Calculated properties

| Compound | Space group | Theory | Remark | Pugh's ratio B/G | Longitudinal sound velocity [km s⁻¹] | v_t [km s⁻¹] | Average sound speed v_avg [km s⁻¹] | Debye characteristic temperature [K] | Minimum lattice contribution to the thermal conductivity [W/mK] |
|---|---|---|---|---|---|---|---|---|---|
| Ag3Au3In2 | No. 47 | r²SCAN | metallic, and in good metals electrons carry most of the heat | 5.10 | 3.24 | 1.28 | 1.45 | 164 | 0.46 |